Calculated properties

Calculations on Rb3TeF [Pm-3m] with HSE yield a computed widest gap near the Fermi level of 3.035 eV and a computed gap between filled and empty levels of 3.035 eV.
Calculations on β-Mn-type Mo$_{3}$Al$_{2}$C with r²SCAN yield a formation energy of -0.20 eV per atom.
Calculations on the (100) surface of SrZrSi2O7 [P21/c] (ending in O over O and Si, from the bulk band edges) with r²SCAN yield a surface electron affinity of 2.28 eV.
Calculations on SrAgInSn2 [I-4m2] with r²SCAN yield a formation energy of -0.34 eV per atom.
Calculations on a P vacancy in tetragonal Cd$_{2}$GeSiP$_{4}$ [I$\bar{4}$, #82] with HSE (remark: further charges may be stable) yield a transition level above valence band (-1/-2) of 2.01 eV and a transition level below conduction band (-1/-2) of 0.07 eV.
Calculations on RbCuGa2Br8 [P-3] with r2SCAN+rVV10 yield a field gradient Vzz (Rb) of 0.006 ×10²¹ V/m², a field gradient's asymmetry (Rb) of 0.00, a quadrupole coupling size (Rb) of 0.019 MHz, a highest NQR line (Rb) of 0.009 MHz, a field gradient Vzz (Cu) of -0.62 ×10²¹ V/m² and a field gradient's asymmetry (Cu) of 0.00.
Calculations on suredaite (PbSnS$_{3}$) with r2SCAN + spin-orbit coupling (remark: The undoped crystal's own electrons and holes change the coefficient by 10 μV/K or more up to 10¹⁸ per cm³ at 900 K, and the second set's often at heavier doping and lower temperature too. Those values hang on the gap, and on giving electrons and holes the same relaxation time. r2SCAN usually makes a gap too narrow. HSE06 gives these bands a gap of 1.56 eV) yield a undoped Seebeck coefficient (600 K) of -139 μV/K and a undoped Seebeck coefficient (900 K) of -110 μV/K.
With r2SCAN with HSE06 band edges, we obtain for ZrGe2 on SiGe(001) an electron barrier of 0.593 eV and a hole barrier of 0.442 eV.
Calculations on rhombohedral ScW$_{6}$O$_{12}$ (scandium tungsten oxide) [R$\bar{3}$, #148] with r²SCAN yield a density of 9.60 g/cm³, a cohesive energy of 6.70 eV/atom and a states at Fermi level of 0.227 per eV per atom.
With r²SCAN, we obtain for Mg4ZnS5 [I-4m2] a formation energy of -1.51 eV per atom.
Calculations on hexagonal CaAs$_{2}$O$_{6}$ [P6$_{3}$/mcm, #193] with r²SCAN yield an electrons per atom (filled shells, As 4s) of 0.7, a band centre from the valence band top (filled shells, As 4s) of -9.14 eV, an electrons per atom (filled shells, As 4p) of 1.2, a band centre from the valence band top (filled shells, As 4p) of -5.05 eV, an electrons per atom (filled shells, O 2p) of 5.0 and a band centre from the valence band top (filled shells, O 2p) of -2.27 eV.
With r²SCAN, we obtain for orthorhombic Sc$_{2}$PdSe (scandium palladium selenide) [Cmcm, #63] a states at the Fermi level per eV per atom of its element (Sc 3d) of 0.94, a states at the Fermi level per eV per atom of its element (Pd 4d) of 0.14 and a states at the Fermi level per eV per atom of its element (Se 4p) of 0.071.